Computed values

orthorhombic BaCdO2 [Pnma, no. 62] by DFT-PBEsol => softest optical mode frequency at q = 0 (negative if unstable) 49.44 cm-1
rhombohedral Ga2Al3P2Sb3 [R3m, no. 160] by DFT-r2SCAN => softest optical mode frequency at q = 0 (negative if unstable) 38.56 cm-1